We ran r2SCAN+rVV10 on BrNTh (space group P4/nmm, no. 129) (600 K) and found that its lattice thermal conductivity within one 100 nm grain (a) is 4.7 W/(m K), its lattice thermal conductivity within one 100 nm grain (b) is 4.7 W/(m K) and its lattice thermal conductivity within one 100 nm grain (c) is 0.68 W/(m K).
When O2SSr2TeZn2 (space group P3m1, no. 156) (300 K) is calculated with r2SCAN, the frequency below which heat is carried (50%) is 50 cm-1 and the frequency below which heat is carried (90%) is 134 cm-1.